* orthorhombic Mo3TaB2C2 in Amm2, #38: r2SCAN elastic stiffness C44 193 GPa, elastic stiffness C55 181 GPa, elastic stiffness C66 284 GPa
* YHfCu6 in Pmm2: r2SCAN elastic stiffness C11 182 GPa, elastic stiffness C12 97.0 GPa, elastic stiffness C13 113 GPa, elastic stiffness C22 137 GPa, elastic stiffness C23 78.3 GPa, elastic stiffness C33 147 GPa
* monoclinic La6SiAs2Se3 in C2/m, #12: r2SCAN+rVV10 elastic stiffness C46 -9.9 GPa
* monoclinic V3MgO8 in P21/c, #14: r2SCAN+U elastic stiffness C46 -14.6 GPa